[r²SCAN] TiFeIrSi (space group F-43m): largest local moment = 1.81 μB, magnetisation μ_0M = 0.00 T, magnitude of the spin polarization at the Fermi level = 0.00 %, energy change from FM to the most stable non-FM ordering = -92 meV per magnetic atom
[r²SCAN] BaGdO (space group P4/mmm): largest local moment = 6.93 μB, magnetisation μ_0M = 0.00 T, magnitude of the spin polarization at the Fermi level = 21 %, energy change from FM to the most stable non-FM ordering = -21 meV per magnetic atom
[r²SCAN] CuHf2O5 (space group Pnma): largest local moment = 0.68 μB, magnetisation μ_0M = 0.00 T, energy change from FM to the most stable non-FM ordering = -4 meV per magnetic atom
[r²SCAN] MgMoCo (space group P4/nmm): largest local moment = 1.66 μB, magnetisation μ_0M = 0.42 T, magnitude of the spin polarization at the Fermi level = 0.00 %, energy change from FM to the most stable non-FM ordering = 6 meV per magnetic atom
[PBEsol] Mn3CoSi4 (space group R3): largest local moment = 0.49 μB, magnetisation μ_0M = 0.19 T, magnitude of the spin polarization at the Fermi level = 1 %, energy change from FM to the most stable non-FM ordering = 4 meV per magnetic atom
[r²SCAN] Sc2V11Ni3 (space group P4/mmm): largest local moment = 1.15 μB, magnetisation μ_0M = 0.00 T, magnitude of the spin polarization at the Fermi level = 0.00 %, energy change from FM to the most stable non-FM ordering = -10.8 meV per magnetic atom
[r²SCAN] Ho6IrO12 (space group R-3) (remark: 4f moments left out; the magnetic order is undecided): largest local moment = 1.23 μB, magnetisation μ_0M = 0.14 T, energy change from FM to the most stable non-FM ordering = -3 meV per magnetic atom
[r²SCAN+rVV10] MgNiFeSnSe4 (space group Pmm2) (remark: the magnetic order is undecided): largest local moment = 3.17 μB, magnetisation μ_0M = 0.02 T, magnitude of the spin polarization at the Fermi level = 46 %, energy change from FM to the most stable non-FM ordering = -224 meV per magnetic atom
[r²SCAN] HgMnF4 (space group I4_1md): largest local moment = 4.20 μB, magnetisation μ_0M = 0.00 T, energy change from FM to the most stable non-FM ordering = -20 meV per magnetic atom
[PBE0] Cr8Hf7MoF48 (space group I4/mmm) (remark: the magnetic order is undecided): largest local moment = 3.18 μB, magnetisation μ_0M = 0.15 T, energy change from FM to the most stable non-FM ordering = -7 meV per magnetic atom
[r²SCAN] Sc3Ni2Ir (space group P-3m1): largest local moment = 0.37 μB, magnetisation μ_0M = 0.02 T, magnitude of the spin polarization at the Fermi level = 7 %
[r²SCAN] B2 MnZn (space group Pm-3m): largest local moment = 3.82 μB, magnetisation μ_0M = 0.00 T, magnitude of the spin polarization at the Fermi level = 0.00 %, energy change from FM to the most stable non-FM ordering = -27.1 meV per magnetic atom [expt.: Mn0.50Zn0.50 (alloy, β1, CsCl type, Pm-3m): ordered moment 3.4 μB (for Mn, canted, total Mn moment, neutron diffraction)]
[r²SCAN+U] Ho13Cr5Sb6O42 (space group C2/m) (remark: 4f moments left out; the magnetic order is undecided): largest local moment = 2.45 μB, magnetisation μ_0M = 0.22 T, energy change from FM to the most stable non-FM ordering = 0.0 meV per magnetic atom
[r²SCAN] UMo2O8 (space group Pban): largest local moment = 0.90 μB, magnetisation μ_0M = 0.00 T, energy change from FM to the most stable non-FM ordering = -11 meV per magnetic atom
[r²SCAN] Y2In (space group P6_3/mmc) (remark: the magnetic order is undecided): largest local moment = 0.34 μB, magnetisation μ_0M = 0.00 T, magnitude of the spin polarization at the Fermi level = 0.00 %, energy change from FM to the most stable non-FM ordering = -2 meV per magnetic atom
[r²SCAN] Sc6SbSe4 (space group Cmcm) (remark: the magnetic order is undecided): largest local moment = 0.17 μB, magnetisation μ_0M = 0.00 T, magnitude of the spin polarization at the Fermi level = 0.00 %, energy change from FM to the most stable non-FM ordering = -2 meV per magnetic atom